Computed values

crystal	space group	method	remark	result
tetragonal ordered Mg0.25Cd0.75Te	I-42m	r²SCAN + spin-orbit coupling	-	undoped thermopower at 900 K with ∇T along a -518 μV/K; Seebeck coefficient S_c of the undoped material at 900 K -508 μV/K
Ca3GeO	Pnma	r²SCAN + spin-orbit coupling	The undoped crystal's own electrons and holes change the coefficient by 10 μV/K or more up to 10¹⁸ per cm³ at 600 K and up to 10¹⁹ at 900 K, and the second set's often at heavier doping and lower temperature too. Those values hang on the gap, and on giving electrons and holes the same relaxation time. r2SCAN usually makes a gap too narrow. HSE06 gives these bands a gap of 0.65 eV	undoped thermopower at 900 K with ∇T along a 24 μV/K
tetragonal Cu2CdSiS4	I-42m	r²SCAN + spin-orbit coupling	-	undoped thermopower at 900 K with ∇T along a -543 μV/K; Seebeck coefficient S_c of the undoped material at 900 K -568 μV/K
tetragonal Sc2O2Te	I4/mmm	HSE06 + spin-orbit coupling	-	intrinsic thermopower at 300 K 526 μV/K; intrinsic thermopower at 600 K 306 μV/K; intrinsic thermopower at 900 K 232 μV/K
tetragonal ordered Cd0.5Zn0.5SiAs2	I-4	HSE06 + spin-orbit coupling	-	intrinsic thermopower at 900 K -407 μV/K
orthorhombic YGaTe3	Ama2	HSE06 + spin-orbit coupling	-	intrinsic thermopower at 600 K -136 μV/K; intrinsic thermopower at 900 K -128 μV/K
tetragonal ordered Hg0.4Cd0.4Zn0.2Se	I-4m2	r²SCAN + spin-orbit coupling	The undoped crystal's own electrons and holes change the coefficient by 10 μV/K or more up to 10¹⁹ per cm³ at 600 K and up to 10²⁰ at 900 K, and the second set's often at heavier doping and lower temperature too. Those values, of which some even have their sign reversed, hang on the gap, and on giving electrons and holes the same relaxation time. r2SCAN usually makes a gap too narrow. HSE06 gives these bands a gap of 0.68 eV	undoped thermopower at 300 K with ∇T along a -339 μV/K; undoped thermopower at 600 K with ∇T along a -172 μV/K; undoped thermopower at 900 K with ∇T along a -120 μV/K; Seebeck coefficient S_c of the undoped material at 300 K -382 μV/K; Seebeck coefficient S_c of the undoped material at 600 K -225 μV/K; Seebeck coefficient S_c of the undoped material at 900 K -182 μV/K
orthorhombic Ba2InSbSe5	Cmc21	HSE06 + spin-orbit coupling	-	intrinsic thermopower at 900 K -224 μV/K
orthorhombic Sn3O4	Pbam	HSE06 + spin-orbit coupling	-	Seebeck coefficient S_c of the undoped material at 900 K -464 μV/K
HgSnS	P21/m	HSE06 + spin-orbit coupling	-	intrinsic thermopower at 300 K 48 μV/K; intrinsic thermopower at 600 K 51 μV/K; intrinsic thermopower at 900 K 32 μV/K
monoclinic Tl2PbZrSe4	C2/c	r²SCAN + spin-orbit coupling	The undoped crystal's own electrons and holes change the coefficient by 10 μV/K or more up to 10¹⁸ per cm³ at 900 K, and the second set's often at heavier doping and lower temperature too. Those values hang on the gap, and on giving electrons and holes the same relaxation time. r2SCAN usually makes a gap too narrow. HSE06 gives these bands a gap of 0.82 eV	zero-doping Seebeck coefficient at 300 K in the third most conductive principal direction 74 μV/K; zero-doping Seebeck coefficient at 600 K in the third most conductive principal direction 41 μV/K; zero-doping Seebeck coefficient at 900 K in the third most conductive principal direction 75 μV/K
triclinic CaLa4Cu6S10	P-1	r²SCAN + spin-orbit coupling	-	Seebeck coefficient S of the undoped material in its most conductive direction at 900 K 592 μV/K; intrinsic S at T = 900 K along the principal axis with the second-largest σ -25 μV/K; zero-doping Seebeck coefficient at 900 K in the third most conductive principal direction 423 μV/K
ScSiTe3	P-31m	HSE06 + spin-orbit coupling	-	intrinsic thermopower at 600 K 139 μV/K; intrinsic thermopower at 900 K 83 μV/K
tetragonal Pt3Sb	I4/mmm	r²SCAN + spin-orbit coupling	The undoped crystal's own electrons and holes change the coefficient by 10 μV/K or more up to 10²¹ per cm³ at 300 K, up to 10²¹ at 600 K and up to 10²¹ at 900 K, and the second set's often at heavier doping and lower temperature too. Those values, of which some even have their sign reversed, hang on the overlap, and on giving electrons and holes the same relaxation time. HSE06 gives these bands no gap	undoped thermopower at 300 K with ∇T along a -11 μV/K; undoped thermopower at 600 K with ∇T along a -13 μV/K; undoped thermopower at 900 K with ∇T along a -11 μV/K; Seebeck coefficient S_c of the undoped material at 300 K 34 μV/K; Seebeck coefficient S_c of the undoped material at 600 K 38 μV/K; Seebeck coefficient S_c of the undoped material at 900 K 32 μV/K
monoclinic CoP2	P21/c	HSE06 + spin-orbit coupling	-	Seebeck coefficient S of the undoped material in its most conductive direction at 600 K 130 μV/K; Seebeck coefficient S of the undoped material in its most conductive direction at 900 K -3 μV/K; intrinsic S at T = 600 K along the principal axis with the second-largest σ 167 μV/K; intrinsic S at T = 900 K along the principal axis with the second-largest σ 218 μV/K; zero-doping Seebeck coefficient at 600 K in the third most conductive principal direction 423 μV/K; zero-doping Seebeck coefficient at 900 K in the third most conductive principal direction 324 μV/K
tetragonal SrTiN2	P4/nmm	r²SCAN + spin-orbit coupling	The undoped crystal's own electrons and holes change the coefficient by 10 μV/K or more up to 10¹⁸ per cm³ at 900 K, and the second set's often at heavier doping and lower temperature too. Those values hang on the gap, and on giving electrons and holes the same relaxation time. r2SCAN usually makes a gap too narrow. HSE06 gives these bands a gap of 1.94 eV	intrinsic thermopower at 600 K -310 μV/K; intrinsic thermopower at 900 K -187 μV/K
monoclinic AsTeSe	C2/m	HSE06 + spin-orbit coupling	-	Seebeck coefficient S of the undoped material in its most conductive direction at 300 K 291 μV/K; Seebeck coefficient S of the undoped material in its most conductive direction at 600 K 236 μV/K; Seebeck coefficient S of the undoped material in its most conductive direction at 900 K 196 μV/K; intrinsic S at T = 600 K along the principal axis with the second-largest σ 59 μV/K; intrinsic S at T = 900 K along the principal axis with the second-largest σ 113 μV/K
monoclinic Cu2P7	C2/m	r²SCAN + spin-orbit coupling	The undoped crystal's own electrons and holes change the coefficient by 10 μV/K or more up to 10¹⁸ per cm³ at 900 K, and the second set's often at heavier doping and lower temperature too. Those values hang on the gap, and on giving electrons and holes the same relaxation time. r2SCAN usually makes a gap too narrow	intrinsic thermopower at 600 K 96 μV/K
monoclinic Cu2MgSiSe3S	Cm	r²SCAN + spin-orbit coupling	-	intrinsic thermopower at 900 K -571 μV/K
Sr3Al2Ge2	Immm	r²SCAN + spin-orbit coupling	The undoped crystal's own electrons and holes change the coefficient by 10 μV/K or more up to 10²¹ per cm³ at 300 K, up to 10²¹ at 600 K and up to 10²¹ at 900 K, and the second set's often at heavier doping and lower temperature too. Those values, of which some even have their sign reversed, hang on the overlap, and on giving electrons and holes the same relaxation time. r2SCAN can close a real gap. HSE06 gives these bands no gap	undoped thermopower at 300 K with ∇T along a -9 μV/K; undoped thermopower at 600 K with ∇T along a -17 μV/K; undoped thermopower at 900 K with ∇T along a -24 μV/K; b-axis Seebeck coefficient α_b (undoped, T = 300 K) 7 μV/K; b-axis Seebeck coefficient α_b (undoped, T = 600 K) 12 μV/K; b-axis Seebeck coefficient α_b (undoped, T = 900 K) 14 μV/K
chalcopyrite CdSnP2	I-42d	HSE06 + spin-orbit coupling	-	intrinsic thermopower at 900 K -418 μV/K
trigonal Ag2ScInO4	P-3m1	r²SCAN + spin-orbit coupling	The undoped crystal's own electrons and holes change the coefficient by 10 μV/K or more up to 10¹⁸ per cm³ at 900 K, and the second set's often at heavier doping and lower temperature too. Those values hang on the gap, and on giving electrons and holes the same relaxation time. r2SCAN usually makes a gap too narrow. HSE06 gives these bands a gap of 2.16 eV	undoped thermopower at 900 K with ∇T along a -302 μV/K; Seebeck coefficient S_c of the undoped material at 900 K -490 μV/K
monoclinic SbTeSe	C2/m	HSE06 + spin-orbit coupling	-	zero-doping Seebeck coefficient at 300 K in the third most conductive principal direction 133 μV/K; zero-doping Seebeck coefficient at 600 K in the third most conductive principal direction 252 μV/K; zero-doping Seebeck coefficient at 900 K in the third most conductive principal direction 194 μV/K
hexagonal PrAgSn	P63mc	HSE06	-	intrinsic thermopower at 300 K -17 μV/K; intrinsic thermopower at 600 K -25 μV/K; intrinsic thermopower at 900 K -27 μV/K